orthorhombic Co$_5$Pt$_6$Cu in Cmmm by PBEsol+DMFT -> electronic heat capacity coefficient 212.4 mJ/(mol K²)
tetragonal YMnPdP$_2$ in I$\bar{4}$m2, keeping the YMnNiP$_2$ lattice by PBEsol+DMFT -> electronic heat capacity coefficient 11.395 mJ/(mol K²)
ZrTi2Si6 in C222 by PBEsol+DMFT -> electronic heat capacity coefficient 9.594 mJ/(mol K²)
trigonal Co$_8$NiAg in P3m1 by PBEsol+DMFT -> electronic heat capacity coefficient 146.3 mJ/(mol K²)
orthorhombic YCoAl$_2$ in Cmcm, keeping the YPdAl$_2$ lattice by PBEsol+DMFT -> electronic heat capacity coefficient 9.208 mJ/(mol K²)
RhInO4 in P21/c by PBEsol+DMFT -> electronic heat capacity coefficient 15.912 mJ/(mol K²)
Sr2Mo2CP2 in C2/m by PBEsol+DMFT -> electronic heat capacity coefficient 15.764 mJ/(mol K²)
cubic RhHf in Pm$\bar{3}$m by PBEsol+DMFT -> electronic heat capacity coefficient 4.338 mJ/(mol K²); vs lab value: RhHf (phase not stated): Sommerfeld coefficient = 2.5 mJ/(mol K²) (annealed 2 h at 1300 °C, low-temperature specific heat)
La2PdPtGe2N2 in P-4m2 by PBEsol+DMFT -> electronic heat capacity coefficient 6.584 mJ/(mol K²)
orthorhombic Ir$_2$Ni in Immm by PBEsol+DMFT -> electronic heat capacity coefficient 8.277 mJ/(mol K²)
D1a TiCu$_4$ by PBEsol+DMFT -> electronic heat capacity coefficient 6.915 mJ/(mol K²)
trigonal CuZnOS in P3m1, (11$\bar{2}$0) face, thickness t = 5.0 Å by PBEsol+DMFT (remark: doubtful: the k-mesh, or the interpolation on it, may be too coarse) -> electronic heat capacity coefficient 4.400 mJ/(mol K²)
Fe3Sn2 in R-3m by PBEsol+DMFT -> electronic heat capacity coefficient 119.45 mJ/(mol K²)
cubic NiCuAl$_2$ in Fm$\bar{3}$m, (110) face, thickness t = 4.1 Å by PBEsol+DMFT -> electronic heat capacity coefficient 3.148 mJ/(mol K²)
hexagonal TaNi$_3$ in P6$_3$/mmc, (0001) face, thickness t = 8.5 Å by PBEsol+DMFT -> electronic heat capacity coefficient 6.756 mJ/(mol K²)
trigonal ruthenium triiodide (RuI3) in P$\bar{3}$1m, 2D form, 1 ML by PBEsol+DMFT -> electronic heat capacity coefficient 31.056 mJ/(mol K²)
cubic MoMnFeZn in F$\bar{4}$3m, (001) biaxial strain, ε = -3% by PBEsol+DMFT -> electronic heat capacity coefficient 25.072 mJ/(mol K²)
Co2S2SeTe in Pm, 1:1 superlattice by PBEsol+DMFT (remark: doubtful: the result may owe much to the strain of another method's geometry) -> electronic heat capacity coefficient 18.054 mJ/(mol K²)
monoclinic Ni$_8$SbP$_2$ in C2/m by PBEsol+DMFT -> electronic heat capacity coefficient 16.15 mJ/(mol K²)
tetragonal Ti$_2$VWN$_2$ in P4mm by PBEsol+DMFT -> electronic heat capacity coefficient 14.166 mJ/(mol K²)
cubic TiFe$_4$Zn in F$\bar{4}$3m, (110) biaxial strain, ε = -0.8% by PBEsol+DMFT -> electronic heat capacity coefficient 68.70 mJ/(mol K²)
Z-phase TaCrN in P4/nmm by PBEsol+DMFT -> electronic heat capacity coefficient 2.862 mJ/(mol K²)
V2ReS6 in Cm, +0.75% uniaxial strain along [010] by PBEsol+DMFT -> electronic heat capacity coefficient 10.098 mJ/(mol K²)
orthorhombic LaFeIrSi$_2$ in F222, I$\bar{4}$m2 ordered phase by PBEsol+DMFT -> electronic heat capacity coefficient 6.955 mJ/(mol K²)
tetragonal VMn$_2$Al in I4/mmm by PBEsol+DMFT -> electronic heat capacity coefficient 38.012 mJ/(mol K²)
MgLa2CoC in P4/mmm by PBEsol+DMFT -> electronic heat capacity coefficient 9.615 mJ/(mol K²)
tetragonal Co$_2$NiIn in P4/mmm by PBEsol+DMFT -> electronic heat capacity coefficient 103.32 mJ/(mol K²)
tetragonal triiron boride (Fe3B) in I$\bar{4}$2m, (100) biaxial strain, ε = -2.4% by PBEsol+DMFT -> electronic heat capacity coefficient 38.840 mJ/(mol K²)
orthorhombic Co$_4$Pd$_3$Cu in Immm by PBEsol+DMFT -> electronic heat capacity coefficient 222.40 mJ/(mol K²)
hexagonal NiCo$_6$Ge in P$\bar{6}$m2, (0001) biaxial strain, ε = +1.5% by PBEsol+DMFT -> electronic heat capacity coefficient 97.84 mJ/(mol K²)
tetragonal CrCo$_3$ in I4/mmm by PBEsol+DMFT -> electronic heat capacity coefficient 27.676 mJ/(mol K²)
orthorhombic TaPd$_3$ in Pmmn, (100) face, thickness t = 4.5 Å by PBEsol+DMFT -> electronic heat capacity coefficient 5.168 mJ/(mol K²)